[PET-OMat-S (machine-learned potential)] MnFe3 (P4/mmm): unit-cell volume = 44.95 Å³, number of formula units Z = 1, volume per atom = 11.24 Å³
[PET-MAD-S 1.6+D3(BJ) (machine-learned potential)] Cd3HgS2Te2 (No. 156): unit-cell volume = 237.0 Å³, number of formula units Z = 1, volume per atom = 29.62 Å³
[SCAN] rock-salt MgSe (Fm-3m): unit-cell volume (Z = 4) = 162.4 Å³, volume per atom = 20.30 Å³
[DFT (LDA)] Sb4S3Te3 (No. 71): unit-cell volume = 512.2 Å³, number of formula units Z = 2
[PBE+D3(BJ)] 1T-VTe2 (P-3m1): unit-cell volume (Z = 1) = 70.29 Å³
[DFT-HSE06] CoAl2O4 (Fd-3m): unit-cell volume = 530.3 Å³, number of formula units Z = 8
[r2SCAN+U] Co2Pt3O8 (No. 212): unit-cell volume (Z = 4) = 613.6 Å³
[DFT-r2SCAN] LaPbAlZrO6 (No. 216): unit-cell volume (40 atoms) = 498.2 Å³
[EAM (force field)] Co3PtNi2 (No. 141): unit-cell volume = 274.2 Å³, number of atoms in the cell = 24
[DFT-r2SCAN] TiW2Al (No. 225): unit-cell volume = 247.7 Å³, number of atoms in the cell = 16
[r2SCAN+rVV10] Be4TeSe3 (No. 156): unit-cell volume (8 atoms) = 147.2 Å³, volume per atom = 18.40 Å³
[DFT-r2SCAN] Sr2VSbO6 (Cmc21): unit-cell volume (40 atoms) = 669.2 Å³, volume per atom = 16.73 Å³
[MS-PBEl] Mn2CoSn (No. 216): unit-cell volume (16 atoms) = 235.9 Å³, volume per atom = 14.75 Å³
[DFT-r2SCAN] AgTiNbO5 (No. 139): unit-cell volume = 455.0 Å³, number of formula units Z = 4
[PBE+D3] CuInTe2 (I-42d): unit-cell volume (Z = 4) = 478.0 Å³
[DFT-r2SCAN] K2SbO(PO4) (P4/nmm): unit-cell volume = 304.9 Å³, number of atoms in the cell = 18